r2SCAN+rVV10 predicts that a (210) slab of orthorhombic Pb2PtO4 in Pbam has a surface energy of 0.65 J/m2.
DFT-r2SCAN predicts that a (100) slab of tetragonal Fe11Ru5 in P4/mmm has a surface energy of 2.73 J/m2.
DFT-r2SCAN predicts that the (011) surface of Na2CrO4·4H2O in P21/c (ending in H over half a plane of O, half a plane of O, H, NaH2 and OH2) has a surface energy of 0.31 J/m2.
DFT-PBEsol gives a (100) slab of tetragonal Co3Pt4Ni in I4/mmm (9.4 Å film) a surface energy of 2.55 J/m2.
DFT-r2SCAN gives the (021) surface of La2Pd4Cu3 in Cmce a surface energy of 1.16 J/m2.
DFT-PBEsol predicts that a (100) slab of tetragonal Mg5LaY2 in I4/mmm (13.2 Å film) has a surface energy of 0.99 J/m2.
r2SCAN+U predicts that a (121) slab of orthorhombic YCrGeO5 in Pbam has a surface energy of 1.56 J/m2.
r2SCAN+rVV10 predicts that a (01-1) slab of triclinic SiPF7 in P1 has a surface energy of 0.11 J/m2.
r2SCAN+D3(BJ)-ATM gives a (11-20) slab of hexagonal RbCaCO3F in P-6m2 (5.1 Å film) a surface energy of 0.53 J/m2.
As measured, Si (Fd-3m) has a surface energy of 1.81 J/m² (single crystal, (110) face, double cantilever beam). DFT-r2SCAN gives a (110) slab of type-I clathrate Si (outermost layer half a layer of Si, subsurface Si and 2 Si) a surface energy of 1.29 J/m2.
DFT-r2SCAN predicts that the (11-20) surface of VNiGa in P-6m2 (10.1 Å film) has a surface energy of 2.16 J/m2.
r2SCAN+U gives a (101) slab of tetragonal BaSr2TiO5 in P4/ncc a surface energy of 0.85 J/m2.